Simulation summary

DFT (r2SCAN) run on LaScRuGe2 (space group I-4m2) finished: electric field gradient (EFG) V_zz at lanthanum nuclei = -1.70 ×10²¹ V/m², (V_xx − V_yy)/V_zz at the La site = 0.00, magnitude of e²qQ/h at the La site = 8.45 MHz, highest pure quadrupole resonance frequency of lanthanum = 1.81 MHz, electric field gradient (EFG) V_zz at scandium nuclei = 1.38 ×10²¹ V/m², (V_xx − V_yy)/V_zz at the Sc site = 0.00